Simulation summary

formula	symmetry	functional	remark	total magnetic moment [μB/formula unit]
thortveitite-type In₂Si₂O₇	-	DFT-r2SCAN	-	0.00
Zn4TiO5	Cmc21	r2SCAN+U	-	0.00
Mo2 S3 Se1	P2₁/m	r2SCAN+rVV10	-	0.00
CsCl-type ZrOs	-	DFT-PBE	-	0.00
Rh2FeSn	I4/mmm	HSE06+D3	-	4.27
Li2NbOsO6	R-3	DFT-PBEsol	other calculations of this phase find no net moment	1.83
Bi2 Br1 La1 O4	P4/mmm	r2SCAN+D4	-	0.00
Ca1 La2 S4	Cc	r2SCAN+rVV10	-	0.00
MnO(SO₄)·H₂O	C2/m	DFT-r2SCAN	-	0.00
BaCu2As4	Fddd	r2SCAN+rVV10	-	0.00
Ni1 Pb1 Sn1 Sr1	Cmcm	DFT-PBE	-	0.00
MnFePt6	P4/mmm	DFT (LDA)	-	8.43
Bi7 In3 Ir1 O28 Ta4 Tl1	P1	DFT-HSE06	-	0.00
Li1 O6 V3	P1	r2SCAN+U	-	4.0
In1 Se2 Ta1	P-6m2	r2SCAN+rVV10	-	0.00
Fe3 Pd1	P4/mmm	DFT-r2SCAN	-	9.2
Ga1 Sb1 Te3 Zn3	Pmm2	r2SCAN+rVV10	-	0.00
Fe2 Mn1	P-3m1	DFT (LDA)	another spin order may be lower	4.50
Cl7 Fe2 K2	C2/m	r2SCAN+U+rVV10	-	0.00
BaPd5Sn3	Cmcm	DFT-r2SCAN	-	0.00
MnNi7As2	I4/mmm	DFT-r2SCAN	-	0.00
Fe4 Ir1 Pd3	P4/mmm	DFT-HSE06	another spin order may be lower	15.38
Ge1 K1 Pu1 S3	P2₁/m	r2SCAN+rVV10	-	5.00
B1 C1 Ni1 Th1	P4/nmm	DFT-r2SCAN	-	0.00
Cd2 Ni3 Pt3	Pmmm	DFT-PBEsol	another spin order may be lower	1.83
YZr2N2	Immm	DFT-r2SCAN	-	0.00
Pb1 Si6	Cmcm	DFT-r2SCAN	-	0.00
Co1 Ru2 Sn1	Fm-3m	DFT-PBEsol	-	2.79
cubic FeBiO₃	-	DFT-r2SCAN	another spin order may be lower	4.03
Ba3 Ga4 Mg4	Immm	DFT-r2SCAN	-	0.41
Ga2 Ge2 Sr1	P-3m1	DFT-r2SCAN	-	0.00
Au1 Co5 La12	C2/m	DFT-r2SCAN	-	0.00